DFT results

- KLiCeO3 in P21/m: r²SCAN shifted to the HSE06 gap n∞ 1.82, ε_inf 3.32, n at 589 nm 1.87, long-wavelength birefringence 0.190, birefringence value (Δn) at λ = 589 nm 0.212, Vd 26
- OsHoBa₂O₆ in Fm3̄m: r²SCAN shifted to the HSE06 gap (remark: 4f levels left out) n∞ 2.22, ε_inf 4.91, n at 589 nm 2.38, direct absorption edge (α = 1 μm⁻¹) 2.79 eV, calculated E_onset − Eg 0.90 eV, direct absorption edge (α = 10 μm⁻¹) 2.88 eV
- lead dioxide in C2/m: r²SCAN shifted to the HSE06 gap n∞ 2.45, ε_inf 6.01, n at 589 nm 2.54, long-wavelength birefringence 0.057, birefringence value (Δn) at λ = 589 nm 0.359, direct absorption edge (α = 1 μm⁻¹) 1.14 eV [experiment: PbO2 (P42/mnm): refractive index 2.3 (at 589 nm); PbO2 (plattnerite, P42/mnm): size of the birefringence 0.005 (at 589 nm); PbO2 (rutile type, P42/mnm): electronic permittivity 6.76 (from n squared)]
- RuAs₄ in P1̄: r²SCAN shifted to the HSE06 gap n∞ 4.10, ε_inf 16.8, n at 589 nm 5.06, long-wavelength birefringence 0.240, birefringence value (Δn) at λ = 589 nm 0.766, direct absorption edge (α = 1 μm⁻¹) 1.49 eV
- TbBaNaCl₆ in P3̄1c: r²SCAN+rVV10 shifted to the HSE06 gap n∞ 1.66, ε_inf 2.77, n at 589 nm 1.69, long-wavelength birefringence 0.006, birefringence value (Δn) at λ = 589 nm 0.006, Vd 43
- Ba2NpSnS6 in P21/c: r²SCAN+rVV10 shifted to the HSE06 gap n∞ 2.55, ε_inf 6.48, n at 589 nm 2.97, long-wavelength birefringence 0.016, birefringence value (Δn) at λ = 589 nm 0.089, direct absorption edge (α = 1 μm⁻¹) 2.13 eV
- MoCeCa₂O₆ in P2₁/c: r²SCAN+U shifted to the HSE06 gap n∞ 2.31, ε_inf 5.33, n at 589 nm 2.43, long-wavelength birefringence 0.073, birefringence value (Δn) at λ = 589 nm 0.575, direct absorption edge (α = 1 μm⁻¹) 1.68 eV
- C10H11N3O2 in P-1: r²SCAN+rVV10 shifted to the HSE06 gap n∞ 1.84, ε_inf 3.38, n at 589 nm 1.96, long-wavelength birefringence 0.582, birefringence value (Δn) at λ = 589 nm 0.688, direct absorption edge (α = 1 μm⁻¹) 2.65 eV
- TlKB₂Br₈ in R3̄: r²SCAN shifted to the HSE06 gap with spin–orbit coupling n∞ 1.87, ε_inf 3.49, n at 589 nm 1.91, long-wavelength birefringence 0.005, birefringence value (Δn) at λ = 589 nm 0.007, Vd 29
- Tl₅NaBr₆ in C2/m: r²SCAN+rVV10 shifted to the HSE06 gap n∞ 2.15, ε_inf 4.60, n at 589 nm 2.26, long-wavelength birefringence 0.017, birefringence value (Δn) at λ = 589 nm 0.019, Vd 13
- PdAcTeO₆ in P3̄1c: r²SCAN shifted to the HSE06 gap n∞ 2.10, ε_inf 4.39, n at 589 nm 2.29, long-wavelength birefringence 0.215, birefringence value (Δn) at λ = 589 nm 0.453, direct absorption edge (α = 1 μm⁻¹) 2.20 eV
- scandium oxyfluoride in Fddd: r²SCAN shifted to the HSE06 gap n∞ 1.80, ε_inf 3.25, n at 589 nm 1.83, long-wavelength birefringence 0.054, birefringence value (Δn) at λ = 589 nm 0.057, Vd 49
- PdMnBa₂O₆ in R3̄m: r²SCAN+U shifted to the HSE06 gap n∞ 2.69, ε_inf 7.22, n at 589 nm 3.29, long-wavelength birefringence 0.048, birefringence value (Δn) at λ = 589 nm 0.396, direct absorption edge (α = 1 μm⁻¹) 1.73 eV
- arsenic selenide in R3̄m: r²SCAN+rVV10 shifted to the HSE06 gap n∞ 5.37, ε_inf 28.8, n at 589 nm 6.03, long-wavelength birefringence 0.640, birefringence value (Δn) at λ = 589 nm 0.008, direct absorption edge (α = 1 μm⁻¹) 0.98 eV [experiment: As2Se3 (amorphous): refractive index 2.9 (at 1060 nm, 298 K); As2Se3 (phase not stated): electronic permittivity 10.5 (along a, 300 K)]
- C₁₀H₁₂Cl₄CoN₂ in P1̄: r²SCAN+rVV10 shifted to the HSE06 gap n∞ 1.68, ε_inf 2.84, n at 589 nm 1.71, long-wavelength birefringence 0.174, birefringence value (Δn) at λ = 589 nm 0.186, Vd 34
- VLiKF₆ in C2: r²SCAN+U shifted to the HSE06 gap n∞ 1.47, ε_inf 2.16, n at 589 nm 1.48, long-wavelength birefringence 0.018, birefringence value (Δn) at λ = 589 nm 0.019, Vd 47